## post-perovskite MgGeO3, H_i, in the growth environment that most promotes this defect
r2SCAN with HSE06 band edges results
remark: further charges may be stable
defect formation energy ΔH_D,q (q = +1, E_F = E_V): -1.77 eV
defect formation energy ΔH_D,q (q = -1, E_F = E_V): 7.91 eV

## Cu2MgSnTe4 (I-4), Li_Mg, in the growth environment that most promotes this defect
r2SCAN+rVV10 with HSE06 band edges results
defect formation energy ΔH_D,q (q = 0, E_F = E_V): 0.43 eV
defect formation energy ΔH_D,q (q = -1, E_F = E_V): 0.48 eV

## hexagonal GaS, Br_S, in the growth environment that most promotes this defect
r2SCAN+rVV10 with HSE06 band edges results
defect formation energy ΔH_D,q (q = +1, E_F = E_V): -0.15 eV
defect formation energy ΔH_D,q (q = 0, E_F = E_V): 1.50 eV
defect formation energy ΔH_D,q (q = -1, E_F = E_V): 3.36 eV

## NdB3O6 (C2/c), Ge_B, Wyckoff site 8f, x = 0.23, y = 0.43, z = 0.08, optimal growth conditions for forming this defect
r2SCAN with HSE06 band edges results
remark: further charges may be stable
defect formation energy ΔH_D,q (q = 0, E_F = E_V): 2.48 eV
defect formation energy ΔH_D,q (q = -1, E_F = E_V): 5.36 eV

## LaY7O12 (C2/c), Zr_Y, Wyckoff position 4b at (0, 0.5, 0), most favourable chemical potential limit for the defect
r2SCAN with HSE06 band edges results
remark: further charges may be stable
defect formation energy ΔH_D,q (q = +1, E_F = E_V): -4.00 eV
defect formation energy ΔH_D,q (q = -1, E_F = E_V): 6.28 eV

## Ga2TeSe4 (I4/m), Se vacancy, in the growth that favours it most
r2SCAN+rVV10 with HSE06 band edges results
defect formation energy ΔH_D,q (q = +2, E_F = E_V): 1.15 eV
defect formation energy ΔH_D,q (q = +1, E_F = E_V): 2.23 eV
defect formation energy ΔH_D,q (q = 0, E_F = E_V): 1.94 eV
defect formation energy ΔH_D,q (q = -1, E_F = E_V): 2.51 eV
defect formation energy ΔH_D,q (q = -2, E_F = E_V): 5.32 eV

## BaAg2O2 (I4_1/amd), Ba_Ag, Δμ from equilibrium with the host's decomposition products
r2SCAN with HSE06 band edges results
defect formation energy ΔH_D,q (q = 0, E_F = E_V): 3.31 eV
defect formation energy ΔH_D,q (q = -1, E_F = E_V): 5.99 eV

## MoO3 (Pna2_1), N_O, 4a site (0.2, 0.29, 0.46), most favorable growth conditions for the defect
r2SCAN with HSE06 band edges results
defect formation energy ΔH_D,q (q = +2, E_F = E_V): 0.38 eV
defect formation energy ΔH_D,q (q = 0, E_F = E_V): 4.47 eV
defect formation energy ΔH_D,q (q = -1, E_F = E_V): 5.92 eV

## AgTaO3 (R-3c), Ta_Ag, Δμ from equilibrium with the host's decomposition products
r2SCAN with HSE06 band edges results
remark: further charges may be stable
defect formation energy ΔH_D,q (q = +4, E_F = E_V): -3.82 eV
defect formation energy ΔH_D,q (q = +1, E_F = E_V): 6.27 eV
defect formation energy ΔH_D,q (q = 0, E_F = E_V): 9.64 eV

## CuZn2AlSe4 (I-42m), Al_Zn, in the growth environment that most promotes this defect
r2SCAN with HSE06 band edges results
defect formation energy ΔH_D,q (q = +1, E_F = E_V): -0.66 eV
defect formation energy ΔH_D,q (q = 0, E_F = E_V): 1.56 eV
defect formation energy ΔH_D,q (q = -1, E_F = E_V): 4.36 eV

## TiSnO4 (Cm), H_i, in the growth environment that most promotes this defect
r2SCAN with HSE06 band edges results
remark: further charges may be stable
defect formation energy ΔH_D,q (q = +1, E_F = E_V): -2.07 eV
defect formation energy ΔH_D,q (q = 0, E_F = E_V): 1.10 eV

## ZnTe (P6_3mc), Zn_Te, 2b site at fractional coordinates 1/3, 2/3, 0.22, optimal growth conditions for forming this defect
r2SCAN+rVV10 with HSE06 band edges results
defect formation energy ΔH_D,q (q = +2, E_F = E_V): 1.22 eV
defect formation energy ΔH_D,q (q = +1, E_F = E_V): 1.84 eV
defect formation energy ΔH_D,q (q = 0, E_F = E_V): 2.53 eV
defect formation energy ΔH_D,q (q = -1, E_F = E_V): 3.94 eV
defect formation energy ΔH_D,q (q = -2, E_F = E_V): 5.75 eV
defect formation energy ΔH_D,q (q = -3, E_F = E_V): 8.55 eV

## Mg3TeSe2 (Cc), Se vacancy, site 4a at 0.39 0.25 0.63, in the growth that favours it most
r2SCAN+rVV10 with HSE06 band edges results
remark: further charges may be stable
defect formation energy ΔH_D,q (q = +2, E_F = E_V): -1.51 eV
defect formation energy ΔH_D,q (q = +1, E_F = E_V): 0.12 eV
defect formation energy ΔH_D,q (q = 0, E_F = E_V): 1.66 eV
defect formation energy ΔH_D,q (q = -1, E_F = E_V): 4.73 eV
defect formation energy ΔH_D,q (q = -2, E_F = E_V): 8.51 eV

## Cd2ZnSe2S (Cmc2_1), V_Se, in the growth environment that most promotes this defect
r2SCAN+rVV10 with HSE06 band edges results
defect formation energy ΔH_D,q (q = +2, E_F = E_V): -0.41 eV
defect formation energy ΔH_D,q (q = +1, E_F = E_V): 0.97 eV
defect formation energy ΔH_D,q (q = 0, E_F = E_V): 1.33 eV
defect formation energy ΔH_D,q (q = -1, E_F = E_V): 3.95 eV
defect formation energy ΔH_D,q (q = -2, E_F = E_V): 6.31 eV

## maricite-type AgMgVO4, v_V, Δμ from equilibrium with the host's decomposition products
r2SCAN with HSE06 band edges results
remark: further charges may be stable
defect formation energy ΔH_D,q (q = -4, E_F = E_V): 12.40 eV
defect formation energy ΔH_D,q (q = -5, E_F = E_V): 15.35 eV

## Aurivillius-phase SrBi2Nb2O9 (Cmc2_1), Sr_Bi, in the growth environment that most promotes this defect
r2SCAN with HSE06 band edges results
defect formation energy ΔH_D,q (q = -1, E_F = E_V): 2.31 eV

## ordered CaSe0.2S0.8 (C2/m), Se_S, 4i site, fractional coordinates 0.4, 0, 0.1, growth regime where this defect forms most readily
r2SCAN with HSE06 band edges results
defect formation energy ΔH_D,q (q = 0, E_F = E_V): 0.06 eV

## ZrSi2O6 (C2/c), N_O, Wyckoff site 8f, x = 0.12, y = 0.06, z = 0.64, optimal growth conditions for forming this defect
r2SCAN with HSE06 band edges results
defect formation energy ΔH_D,q (q = +1, E_F = E_V): 1.41 eV
defect formation energy ΔH_D,q (q = 0, E_F = E_V): 2.53 eV
defect formation energy ΔH_D,q (q = -1, E_F = E_V): 5.18 eV

## BiTa7O19 (P-6c2), interstitial Bi, in the growth that favours it most
r2SCAN with HSE06 band edges results
remark: further charges may be stable
defect formation energy ΔH_D,q (q = +3, E_F = E_V): -7.16 eV
defect formation energy ΔH_D,q (q = +2, E_F = E_V): -3.66 eV
defect formation energy ΔH_D,q (q = +1, E_F = E_V): -0.42 eV
defect formation energy ΔH_D,q (q = 0, E_F = E_V): 3.16 eV
defect formation energy ΔH_D,q (q = -1, E_F = E_V): 7.00 eV

## marcasite-type RuP2 (Pnnm), Se_P, in the growth environment that most promotes this defect
r2SCAN with HSE06 band edges results
remark: further charges may be stable
defect formation energy ΔH_D,q (q = +1, E_F = E_V): -0.18 eV

## ordered BeTe0.6Se0.4 (I-4m2), F_Te, 4f (0, 0.5, 0.64), growth limit minimizing the defect's ΔH_f
r2SCAN with HSE06 band edges results
defect formation energy ΔH_D,q (q = +1, E_F = E_V): 1.05 eV
defect formation energy ΔH_D,q (q = 0, E_F = E_V): 2.84 eV
defect formation energy ΔH_D,q (q = -1, E_F = E_V): 4.71 eV

## GeIrSe (P2_1), Cl_Se, 2a site (0.34, 0.26, 0.94), most favorable growth conditions for the defect
r2SCAN with HSE06 band edges results
defect formation energy ΔH_D,q (q = +1, E_F = E_V): 0.39 eV
defect formation energy ΔH_D,q (q = 0, E_F = E_V): 1.13 eV
defect formation energy ΔH_D,q (q = -1, E_F = E_V): 2.00 eV

## MgSiAsP (I2_12_12_1), Si_Mg, in the growth environment that most promotes this defect
r2SCAN with HSE06 band edges results
defect formation energy ΔH_D,q (q = +2, E_F = E_V): -0.59 eV
defect formation energy ΔH_D,q (q = +1, E_F = E_V): 0.52 eV
defect formation energy ΔH_D,q (q = 0, E_F = E_V): 1.96 eV
defect formation energy ΔH_D,q (q = -1, E_F = E_V): 4.26 eV

## BaAu2P4 (Fddd), N on P's site, in the growth that favours it most
r2SCAN with HSE06 band edges results
defect formation energy ΔH_D,q (q = +1, E_F = E_V): 1.91 eV
defect formation energy ΔH_D,q (q = 0, E_F = E_V): 1.60 eV